{"formula": "Mg3Hf2TiN6", "sg": "C2/m", "xc": "r2SCAN meta-GGA", "cell volume [Å³]": 258.2, "number of formula units Z": 2}
{"formula": "InSb", "xc": "r²SCAN+rVV10", "volume of the conventional unit cell [Å³]": 278.2, "number of formula units Z": 4}
{"formula": "GeIr4Si3Zr4", "sg": "Pm", "xc": "SevenNet-0 (machine-learned potential)", "unit cell volume [Å³]": 198.7, "number of formula units Z": 1}
{"formula": "marcasite-type As2Ru", "sg": "Pnnm", "xc": "r2SCAN meta-GGA", "cell volume [Å³]": 101.2, "number of atoms in the cell": 6, "volume per atom [Å³]": 16.86}